Computed values

PaTiO4Cl [C2/m, #12] by HSE06 → calculated bandgap 4.01 eV
Na2BaPbCl6 [R3, #146] by r2SCAN+rVV10 → calculated bandgap 4.52 eV
Li2TlGaSe4 [I-42m] by optB86b-vdW → calculated bandgap 0.69 eV
C8H14N2O7 [P-1, #2] by HSE06 → calculated bandgap 5.60 eV
Al2BAs3 [Imm2, #44], (100) biaxial strain, ε = +0.5% by HSE03 → calculated bandgap 1.25 eV
Co4Pd5Ni4 [I4/m] by PBEsol → calculated bandgap 0.00 eV
NiMnCl4 [P2/m, #10] by HSE06 → calculated bandgap 3.61 eV
C8H24N2O4S [P42/nmc] by r2SCAN+rVV10 → calculated bandgap 4.57 eV
CdSnGeZnSe4 [Pm, #6] by evGW0@r2SCAN (remark: doubtful: differences from other cells or methods may come from unequal k-meshes, smearings or other settings) → calculated bandgap 1.20 eV
SrPd4O8 [R-3m, #166], lattice parameters set to SrNi4O8 values by r2SCAN (remark: doubtful: a missing or small moment may come from starting with too little spin, or none) → calculated bandgap 0.00 eV
BaSrAg2Zn2(11-20) surface [P-3m1, #164], thickness t = 9.2 Å by r2SCAN+SOC → calculated bandgap 0.00 eV
Y3As2 [R-3m] by HSE06 → calculated bandgap 0.00 eV